Simulation summary

GeSiO4 in C2 was studied in LDA (remark: doubtful: it includes the strain energy of another functional's geometry), where its formation energy per atom equals -2.4 eV/atom. Within r2SCAN+rVV10, a random alloy of Pb0.233Y0.767Te in Fm-3m (remark: The cell didn't keep the structure that is given, since its atoms moved up to 2.3 Å from their sites, the atoms of one kind of site moved 0.50 Å together and it was strained by 5%, so its values are those of a distorted form) is found to have a formation energy per atom of -1.3 eV/atom. AsHgLiMg in F-43m was studied in WC, where its formation energy per atom equals -0.6 eV/atom. Ag2MgSe4Si in Pmn21 was studied in WC (remark: doubtful: it includes the strain energy of another functional's geometry), where its formation energy per atom equals -0.5 eV/atom. Within r²SCAN, BiCo2Cu2In2Sb in P1 (ordering with P1 symmetry, 50% of pairs unlike) is found to have a formation energy per atom of 0.2 eV/atom. Mn2O3 in Ia-3 was studied in LDA, where its formation energy per atom equals -1.8 eV/atom. Experiment gives it a formation enthalpy of -958 kJ/mol, or -1.99 eV/atom (cubic, 298 K). Within r2SCAN+rVV10, Cl6NbRb2 in Fm-3m is found to have a formation energy per atom of -2.0 eV/atom. When it is measured, the formation enthalpy is -1619 kJ/mol. ordered Mg0.5Hg0.5Se in I-42d was studied in r²SCAN, where its formation energy per atom equals -0.8 eV/atom. Within r2SCAN+U, NaNiRuF6 in C2/m is found to have a formation energy per atom of -2.2 eV/atom. Mg4Sn5 in I4/mmm was studied in r²SCAN, where its formation energy per atom equals 0.0 eV/atom. Within rev-vdW-DF2, FePPt in P4/nmm is found to have a formation energy per atom of -0.4 eV/atom. As4Pd3RhSr2 in P-4m2 was studied in r²SCAN, where its formation energy per atom equals -0.8 eV/atom.